First-principles data

formula & space group & theory & result \\
\hline
Zr$_3$Bi$_2$Sb & Cmcm, no. 63 & r2SCAN+rVV10 & cell volume 587.3 Å³; number of atoms in the cell 24; volume per atom 24.47 Å³ \\
Pb2Ga4SiO10 & Fdd2 & r²SCAN & cell volume (Z = 8) 2229 Å³; volume per atom 16.39 Å³ \\